Simulation summary

C6H16Cl2GeN8 [C2/c] by r2SCAN+rVV10 → me* along b 2.9 m_e, electron effective mass along a 6.4 m_e, electron effective mass perpendicular to the ab plane 26 m_e
LiPaPd2As2 [P-3m1] by DFT (r2SCAN) → in-plane (ab) electron effective mass 6.6 m_e, electron effective mass along c 0.79 m_e